Calculated properties

[HSE06 hybrid DFT] RbKMoCl4Br2 (space group C2), -1.2% uniaxial strain parallel to [001]: net moment = 0.2 μB/atom
[r2SCAN meta-GGA] beryllium selenide (space group P6_3/mmc), (11-20) face: surface ionization energy = 5.9 eV
[DFT (PBEsol)] ordered Cd0.2Zn0.8S0.2Se0.8 (space group R3m) (remark: doubtful: two programs disagree under PBEsol): lattice thermal conductivity along the c axis at 300 K = 4.319 W/(m K)
[r2SCAN+U] A-site-ordered perovskite BaLaCo2O6 (space group P4/mmm) (remark: metallic, and in good metals electrons carry most of the heat): electronic thermal conductivity by Wiedemann Franz at 300 K (PBEsol) = 19 W/(m K), bulk over shear modulus = 1.98, longitudinal sound speed = 6.46 km/s, transverse sound speed = 3.55 km/s, mean sound speed = 3.96 km/s, Debye temperature = 515 K, minimum lattice thermal conductivity = 1.4 W/(m K)
[DFT (PBEsol)] Ti2CoIr2CuGa2 (space group P-4m2): volume = 14 Å³/atom
[HSEsol] Ag2HgPbTe4 (space group I-42m): calculated band gap = 0.0 eV
[r2SCAN+rVV10 with HSE06 band edges] calcium tin fluoride CaSn2F6 (space group P-1), Sb replacing Sn (Sb_{Sn}), 2i site, fractional coordinates 0.49, 0.24, 0.13, growth regime where this defect forms most readily (remark: further charges may be stable): formation energy with Fermi level in mid gap = 0.53 eV
[PET-OMat-S (machine-learned potential)] La3Ga6SiGe5 (space group R3): shear modulus (Hill average) = 33.79 GPa, Young's modulus (Hill average) = 85.45 GPa, highest zone-centre vibration of the computed cell = 271.0 cm⁻¹, energy of mixing from LaGa2Ge2 and LaGa2Si2 in the P-3m1 structure = -0.806 meV/atom, Poisson's ratio (Hill average) = 0.264, longitudinal speed of sound in a polycrystal = 4.240 km/s
[r2SCAN+rVV10] potassium mercury selenide K2HgSe2 (space group C2/m): mean Bader charge (K) = 0.81 e, mean Bader charge (Hg) = 0.20 e, mean Bader charge (Se) = -0.91 e
[r2SCAN meta-GGA] Hf3ZrPt2 (space group P4mm): volume = 19 Å³/atom
[r2SCAN+rVV10] calcium yttrium magnesium telluride Ca3Y3MgTe8 (space group R-3m): mean Bader basin volume (Ca) = 14.6 Å³, mean Bader basin volume (Y) = 16.6 Å³, mean Bader basin volume (Mg) = 7.0 Å³, mean Bader basin volume (Te) = 46.9 Å³
[PBEsol+SOC] K2RuClBr5 (space group I4mm): net moment = 0.2 μB/atom
[r2SCAN meta-GGA] intermetallic Cu3Au2Zn3 (space group Pmmm): energy of formation = -0.1 eV/atom
[r2SCAN meta-GGA] HfTiAl6 (space group P4/mmm): field gradient Vzz (Hf) = 0.83 ×10²¹ V/m², field gradient's asymmetry (Hf) = 0.00, quadrupole coupling size (Hf) = 68.0 MHz, highest NQR line (Hf) = 14.6 MHz, field gradient Vzz (Ti) = -0.07 ×10²¹ V/m², field gradient's asymmetry (Ti) = 0.00
[r2SCAN+rVV10] ordered GeTe0.8Se0.2 (space group I4/mmm) (remark: has imaginary modes): most imaginary phonon frequency = -118 cm-1
[r2SCAN meta-GGA] intermetallic Ti3Ta7V2Cr18 (space group R3m): net moment = 0.0 μB/atom
[r2SCAN+rVV10] monoclinic Al2O3(100)/TiO2(100) (P4_2/mnm): work of separation = 0.812 J/m², shortest distance across = 1.85 Å, interface dipole = -0.527 eV
[r2SCAN meta-GGA] Rb2TeCl4I2 (space group I4/m): lowest optical phonon at the zone centre (negative if imaginary) = 30.88 cm⁻¹, mean electronic relative permittivity = 3.551, long-wavelength refractive index (mean over directions) = 1.884, birefringence (extraordinary less ordinary index) = 0.270
[r2SCAN meta-GGA] Li2SrPbV2O8 (space group Pc): net moment = 0.0 μB/atom
[r2SCAN+rVV10] rhombohedral Ba3Nb2O8(0001)/hexagonal MoSe2(0001): work of separation = 0.326 J/m², shortest distance across = 3.59 Å, interface dipole = -0.491 eV
[r2SCAN meta-GGA] ZrTi3Sb2 (space group Pmc21): Neel temperature = 357 K, mean field temperature = 442 K, magnon bandwidth = 320 meV, fastest magnon speed = 86 km/s
[r2SCAN+rVV10] trigonal TiS2(0001)/monoclinic NiPS3(001): work of separation = 0.344 J/m², shortest distance across = 3.64 Å, interface dipole = 0.285 eV
[r2SCAN+U] potassium copper oxide KCuO (space group I4/mmm): bulk modulus = 36 GPa
[HSE06 hybrid DFT] Mg2(AsO4)F (space group Cc): calculated least direct gap = 6.10 eV, calculated band gap with spin-orbit coupling = 6.04 eV